r²SCAN predicts that hexagonal Cu1 Ni1 (P6$_3$/mmc, no. 194) has a states at the Fermi level of 0.58 per eV per atom. r²SCAN predicts that trigonal B2 O6 Rb3 Sr1 (P-3m1, no. 164) has a net magnetic moment of 0.08 μB/atom. LDA predicts that hexagonal Ca2 Ga6 Y1 (P6/mmm, no. 191) (remark: without LO-TO splitting) has a highest zone-center phonon frequency of 256 cm-1. r²SCAN gives tetragonal Pt2 Re1 Rh2 (I4/mmm, no. 139) a states at the Fermi level per eV per atom of its element (Re 5d) of 0.70, a states at the Fermi level per eV per atom of its element (Rh 4d) of 0.89 and a states at the Fermi level per eV per atom of its element (Pt 5d) of 0.96. GGA-PBEsol predicts that tetragonal Ca1 Co1 Ge2 Ni1 (I-4m2, no. 119) (biaxially strained by -3% in the (001) plane) has a strain normal to the (001) plane of 3.334 %. r²SCAN gives tetragonal Ga1 Pd2 Sr5 (I4/mcm, no. 140) an elastic constant (C11) of 46.6 GPa, an elastic constant (C12) of 25.5 GPa, an elastic constant (C13) of 20.4 GPa, an elastic constant (C33) of 45.6 GPa, an elastic constant (C44) of 18.4 GPa and an elastic constant (C66) of 20.7 GPa. HSE06 predicts that the (110) surface of Mg2TaN3 (C2/c) (ending in MgN over Mg, from the bulk band edges) has a surface ionization energy of 4.69 eV. HSE06 predicts that monoclinic Ag1 Na1 S3 Zr1 (P2$_1$/m, no. 11) has a theoretical band gap of 2.15 eV. r²SCAN predicts that a chemically disordered alloy of BaW$_{0.35}$Mo$_{0.65}$O$_4$ (I4$_1$/a, no. 88) has a mean nearest neighbour distances (Mo–O) of 1.77 Å and a mean nearest neighbour distances (W–O) of 1.78 Å. r2SCAN+rVV10 with HSE06 band edges gives an orthorhombic Ba$_2$ZnAs$_2$(010)/cubic Mg$_2$Ge(110) heterostructure a valence offset (film less substrate) of -0.430 eV and a conduction offset (film less substrate) of 0.265 eV. SevenNet-0 (machine-learned potential) predicts that SiGeO4 (Cmmm) has a formation energy of -2.13 eV/atom. r²SCAN predicts that tetragonal MnFeAs has a rms displacement along one axis at 298 K (Mn) of 0.090 Å, a rms displacement along one axis at 298 K (Fe) of 0.082 Å and a rms displacement along one axis at 298 K (As) of 0.077 Å.